Simulation summary

r²SCAN+rVV10 predicts that monoclinic C10H12CuN2O8S2 [No. 14] has an elastic modulus c46 of 0.1 GPa.
DFT (r2SCAN) gives tetragonal CmSi2 [No. 141] a formation energy from the elements of -0.55 eV/atom.